Computed values

Compound, Symmetry, System, Functional, Remark, Result
W2O3(PO4)2, Pnma, interstitial H, r²SCAN with HSE06 band edges, further charges may be stable, (1+/0) donor level above the valence band 3.08 eV; (1+/0) donor level below the conduction band 0.88 eV
scheelite-type VScO4, -, vanadium-site molybdenum (Mo_V), DD-RSH-CAM, further charges may be stable, (1+/0) donor level above the valence band 3.61 eV; (1+/0) donor level below the conduction band 1.30 eV
Ge3N4, P31c, "P on N's site, site 6c at 0.0 0.68 0.04", r²SCAN with HSE06 band edges, further charges may be stable, (2+/0) transition level above the valence band 0.67 eV; (2+/0) transition level below the conduction band 3.12 eV
cubic TiSrO3, Pm-3m, oxygen-site nitrogen (N_O), HSE06 hybrid DFT, "The perfect crystal gains by a distortion that a defect or a carrier set off in another calculation, so it is probably unstable at 0 K, and these numbers are for the undistorted form", (3+/2+) triple donor level above the valence band 1.08 eV; (3+/2+) triple donor level below the conduction band 2.26 eV
Sn2MgO5, Cmcm, magnesium antisite on the tin site (Mg_Sn), DD-RSH-CAM, -, (0/1-) acceptor level above the valence band 3.05 eV; (0/1-) acceptor level below the conduction band 2.17 eV; (1-/2-) double acceptor level above the valence band 3.61 eV; (1-/2-) double acceptor level below the conduction band 1.62 eV
MgHgTe2, I-42d, Hg on Mg's site, DD-RSH-CAM, -, (2+/0) transition level above the valence band 0.11 eV; (2+/0) transition level below the conduction band 1.91 eV
Ba3CaSi2, Ibam, Si vacancy, r²SCAN with HSE06 band edges, further charges may be stable, (2+/1+) double donor level above the valence band 0.14 eV; (2+/1+) double donor level below the conduction band 0.20 eV
La3SbO3, C2/m, interstitial oxygen (O_i), HSE06 hybrid DFT, further charges may be stable, (0/1-) acceptor level above the valence band 0.00 eV; (0/1-) acceptor level below the conduction band 1.30 eV; (1-/2-) double acceptor level above the valence band 0.03 eV; (1-/2-) double acceptor level below the conduction band 1.27 eV
baddeleyite-type TiO2, -, titanium-site erbium (Er_Ti), HSE06 hybrid DFT, 4f levels left out, (1+/0) donor level above the valence band 0.24 eV; (1+/0) donor level below the conduction band 3.60 eV; (0/1-) acceptor level above the valence band 0.65 eV; (0/1-) acceptor level below the conduction band 3.19 eV
BiCa2F, P21/c, fluorine antisite on the bismuth site (F_Bi), r²SCAN+rVV10 with HSE06 band edges, further charges may be stable, (2+/1+) double donor level above the valence band 0.56 eV; (2+/1+) double donor level below the conduction band 1.00 eV; (1+/0) donor level above the valence band 1.22 eV; (1+/0) donor level below the conduction band 0.34 eV
2H-WS2, P63/mmc, chlorine–vacancy complex (Cl_S–v_W), HSE06 hybrid DFT, Cl_S–v_W(-3) may not be converged; at or just beyond a band edge in HSE06, (2-/3-) triple acceptor level above the valence band 1.52 eV; (2-/3-) triple acceptor level below the conduction band -0.01 eV
SiO2, C2221, "oxygen-site nitrogen (N_O), Wyckoff 4b, (x, y, z) = (0, 0.15, 0.25)", HSE06 hybrid DFT, -, (1+/0) donor level above the valence band 1.24 eV; (1+/0) donor level below the conduction band 6.25 eV; (0/1-) acceptor level above the valence band 3.69 eV; (0/1-) acceptor level below the conduction band 3.80 eV
Nb2Ca4O9, P21/c, "oxygen-site fluorine (F_O), Wyckoff 4e, x = 0.17, y = 0.17, z = 0.55", r²SCAN with HSE06 band edges, further charges may be stable, (1+/0) donor level above the valence band 4.27 eV
In2Si2O7, C2/m, interstitial indium (In_i), HSE06 hybrid DFT, -, (3+/1+) transition level above the valence band 3.04 eV; (3+/1+) transition level below the conduction band 1.67 eV
AlAgSeS, Cc, selenium-site fluorine (F_Se), r²SCAN with HSE06 band edges, -, (1+/1-) transition level above the valence band 1.94 eV; (1+/1-) transition level below the conduction band 0.75 eV
amorphous Al3O3N, -, "P on Al's site, mean over sites", HSE06 hybrid DFT, this method failed its lab check in oxides; a learned potential made the glass, (2+/1+) double donor level above the valence band 3.43 eV; (2+/1+) double donor level below the conduction band 1.14 eV; (1+/0) donor level above the valence band 1.94 eV; (1+/0) donor level below the conduction band 2.63 eV; (2+/0) transition level above the valence band 2.69 eV; (2+/0) transition level below the conduction band 1.88 eV